Computed values

Task: estimate the DFT-r2SCAN result for Fe6GeSi in P4/mmm.
Answer: energy cost of the most favourable interchange of two atoms of different species 0.03 eV

Q: What does DFT-HSE06 give for tetragonal AuTlS2 in P4/mbm, no. 127 (elements: metals)?
A: The energy cost of the most favourable interchange of two atoms of different species is 2.11 eV.

Q: What does DFT-r2SCAN give for orthorhombic NiCoMg in Amm2, no. 38?
A: The energy cost of the most favourable interchange of two atoms of different species is -0.03 eV.

Task: estimate the DFT-r2SCAN result for tetragonal BeZnTe2 in I-42d, no. 122 (elements: metals).
Answer: energy cost of the most favourable interchange of two atoms of different species 0.13 eV